DFT results

an Ag2MgSiTe4(110) slab (I-4, No. 82) was studied in r²SCAN+rVV10, where its surface energy equals 0.52 J m⁻². a N6SO2(20-1) slab (C2/c, No. 15) was studied in r²SCAN+rVV10, where its surface energy equals 0.11 J m⁻². Within r²SCAN, an Y5MgIn3(10-12) slab (P6_3/mcm, No. 193) is found to have a surface energy of 1.12 J m⁻². Within r²SCAN+rVV10, the (121) surface of SrGa2S4 (Fddd) is found to have a surface energy of 0.61 J m⁻². Within r²SCAN, a Ca2RuO4(11-1) slab (P2_1/c, No. 14) (top layer O, then Ca) is found to have a surface energy of 1.28 J m⁻². Within r²SCAN, the (110) surface of δ′-LiAl3 (Pm-3m) (ending in half a plane of Al over LiAl) is found to have a surface energy of 0.94 J m⁻². an Au6Sn2Bi(001) slab (C2/c, No. 15) (3.5 Å film) was studied in vdW-DF2 (remark: doubtful: it includes the strain energy of another functional's geometry), where its surface energy equals 0.36 J m⁻². Within r²SCAN, a Pb4SnS4Se(010) slab (Imm2, No. 44) (5.9 Å film) is found to have a surface energy of 0.10 J m⁻².